Calculated properties

- BaTa₂O₆ (No. 162): MACE-MPA-0 (machine-learned potential) conventional cell volume (Z = 1) 145.0 Å³
- Ca₂PdH₆ (No. 225): DFT-r2SCAN conventional cell volume (Z = 4) 373.7 Å³
- LiAgMoO₄ (No. 82): r²SCAN+rVV10 conventional cell volume 213.7 Å³, number of atoms in the cell 14
- Ni5Cu (P4/mmm): PET-OMat-S (machine-learned potential) conventional cell volume 65.48 Å³, number of atoms in the cell 6
- ScCrAs₂ (No. 166): DFT-PBEsol conventional cell volume (hexagonal axes, Z = 3) 210.7 Å³
- Sr₂PtO₄ (No. 65): MACE-MPA-0 (machine-learned potential) conventional cell volume (14 atoms) 238.3 Å³
- Hf₂CN (No. 166): DFT-PBE conventional cell volume (hexagonal axes) 145.5 Å³, number of formula units Z 3, volume per atom 12.12 Å³
- FeCo₂Be (No. 123): DFT-r2SCAN conventional cell volume (8 atoms) 80.56 Å³
- La2Mg2Te5 (R-3m): r²SCAN+rVV10 conventional cell volume (hexagonal axes, Z = 3) 990.9 Å³
- Sn₃Ge₂ (No. 127): TPSS conventional cell volume 240.5 Å³, number of formula units Z 2
- Li₂AuGe (No. 216): PBE+D3 conventional cell volume 229.9 Å³, number of atoms in the cell 16, volume per atom 14.37 Å³
- Na₃HF₂ (No. 71): DFT-r2SCAN conventional cell volume 150.8 Å³, number of formula units Z 2